First-principles data

Within r2SCAN, RbSbF6 (R-3) is found to have a rms displacement along one axis at 0 K (Rb) of 0.056 Å, a rms displacement along one axis at 0 K (Sb) of 0.041 Å and a rms displacement along one axis at 0 K (F) of 0.075 Å.
Within r2SCAN, Y3BiO7 (P-1) (at 300 K) is found to have a cubic forces at classical thermal displacements percent of harmonic of 15, a four phonon percent of heat carrying phonons scattering of 14 and a tunnelling percent of conductivity of 16.